First-principles data

r²SCAN gives KNa2BO3 in Pmmn (temp. 300 K) a frequency at 50% cumulative lattice thermal conductivity of 66 cm-1 and a frequency at 90% cumulative lattice thermal conductivity of 217 cm-1.
r²SCAN gives IrSbS in Pca21 (temp. 600 K) a frequency at 50% cumulative lattice thermal conductivity of 70 cm-1 and a frequency at 90% cumulative lattice thermal conductivity of 114 cm-1.
r²SCAN+rVV10 gives ZnInAsTe in R3m (temp. 300 K) a frequency at 50% cumulative lattice thermal conductivity of 33 cm-1 and a frequency at 90% cumulative lattice thermal conductivity of 78 cm-1.
r²SCAN predicts that ordered Cd0.5Zn0.5Se0.5S0.5 in P3m1 (temp. 300 K) has a frequency at 50% cumulative lattice thermal conductivity of 40 cm-1 and a frequency at 90% cumulative lattice thermal conductivity of 83 cm-1.
r²SCAN gives LiBiF6 in R-3 (at 300 K) a frequency at 50% cumulative lattice thermal conductivity of 37 cm-1 and a frequency at 90% cumulative lattice thermal conductivity of 185 cm-1.
r²SCAN+U gives tavorite lithium iron hydroxyphosphate (temp. 300 K) a frequency at 50% cumulative lattice thermal conductivity of 78 cm-1 and a frequency at 90% cumulative lattice thermal conductivity of 176 cm-1.
r²SCAN gives Ca11Fe2N10 in Cm (temp. 600 K) a frequency at 50% cumulative lattice thermal conductivity of 58 cm-1 and a frequency at 90% cumulative lattice thermal conductivity of 199 cm-1.
r²SCAN predicts that LaMg2VN4 in Pmn21 (temp. 600 K) has a frequency at 50% cumulative lattice thermal conductivity of 59 cm-1 and a frequency at 90% cumulative lattice thermal conductivity of 264 cm-1.
r²SCAN gives Al2(Se2O5)(SeO3)2 in Pc (at 600 K) a frequency at 50% cumulative lattice thermal conductivity of 43 cm-1 and a frequency at 90% cumulative lattice thermal conductivity of 172 cm-1.
r²SCAN gives Fe13Ge3 in Pm-3m (temp. 600 K) a frequency at 50% cumulative lattice thermal conductivity of 89 cm-1 and a frequency at 90% cumulative lattice thermal conductivity of 231 cm-1.
r²SCAN gives Eu2GeOsO8 in C2 (temp. 300 K) a frequency at 50% cumulative lattice thermal conductivity of 53 cm-1 and a frequency at 90% cumulative lattice thermal conductivity of 127 cm-1.
r²SCAN predicts that B19 TiAu (temp. 300 K) has a frequency at 50% cumulative lattice thermal conductivity of 54 cm-1 and a frequency at 90% cumulative lattice thermal conductivity of 170 cm-1.
r²SCAN predicts that lanthanum beryllate in C2/c (temp. 600 K) has a frequency at 50% cumulative lattice thermal conductivity of 138 cm-1 and a frequency at 90% cumulative lattice thermal conductivity of 556 cm-1.
r²SCAN predicts that AlGeP in P3m1 (temp. 600 K) has a frequency at 50% cumulative lattice thermal conductivity of 75 cm-1 and a frequency at 90% cumulative lattice thermal conductivity of 180 cm-1.
r²SCAN+U+rVV10 predicts that CsMn4Cl9 in I41/a (temp. 300 K) has a frequency at 50% cumulative lattice thermal conductivity of 27 cm-1 and a frequency at 90% cumulative lattice thermal conductivity of 73 cm-1.
r²SCAN predicts that AuInS in P21/c (temp. 300 K) has a frequency at 50% cumulative lattice thermal conductivity of 32 cm-1 and a frequency at 90% cumulative lattice thermal conductivity of 82 cm-1.